When AgAlGeSe4 (I-4) is calculated with a fit to the RPA's screening (on r2SCAN's bands), the inverse screening length μ is 1.19 Å⁻¹.